Calculations on distorted-rutile niobium dioxide (I4$_1$/a, no. 88) with DFT (PBE) yield a conventional cell volume of 1148 Å³, a number of formula units Z of 32 and a volume per atom of 11.96 Å³. With DFT (r2SCAN), we obtain for Rb$_2$AgTlF$_6$ (C2/m, no. 12) a volume of the conventional unit cell (Z = 2) of 363.5 Å³. With r²SCAN+rVV10, we obtain for Sb2Te3 (Pnma) a volume of the conventional unit cell (20 atoms) of 667.4 Å³ and a volume per atom of 33.37 Å³. Calculations on Ti$_3$Pt (Cmcm, no. 63) with hybrid DFT (HSE06) (remark: doubtful: it relaxed to a cell whose proportions differ from the given one's by over 8%) yield a unit cell volume of 268.5 Å³ and a number of formula units Z of 4.